DFT results

Task: estimate the r2SCAN+rVV10 result for Ag2In2SeS3 (space group C2, no. 5).
Answer: mean Bader charge (Ag) 0.40 e, mean Bader charge (In) 1.29 e, mean Bader charge (Se) -0.74 e and mean Bader charge (S) -0.88 e

Q: What does r2SCAN+rVV10 with HSE06 band edges give for Pnma Mg2SiO4(100) on C2/m Ga2O3(100)?
A: The valence offset (film less substrate) is 0.194 eV and the conduction offset (film less substrate) is 2.81 eV.